DFT results

Ca2Al2O5 in Pbam | DFT-HSE06 | calculated energy gap: 4.6 eV
hexagonal Li3P, (0001)-plane biaxial strain: -2% | PBEsol+D3 | calculated energy gap: 0.4 eV
CuGaSiSe4 in I-4 | HSE06 with spin-orbit coupling | calculated energy gap: 2.6 eV
A15 Nb3Sb, ε_[001] = -2.4%, uniaxial | DFT-PBE | calculated energy gap: 0.0 eV [observed: unstrained Nb3Sb (A15, Pm-3n): band gap 0 eV (a metal, no gap)]
InAl3Se5 in R32 | HSEsol | calculated energy gap: 1.9 eV
Na3PO2S2 in Cmc2_1 | DFT-HSE06 | calculated energy gap: 4.1 eV
GaAl3Sb2As2 in P-4m2 | PBE0@PBE | calculated energy gap: 2.1 eV
Cs2SnI6 double perovskite | DFT-HSE06 | calculated energy gap: 0.8 eV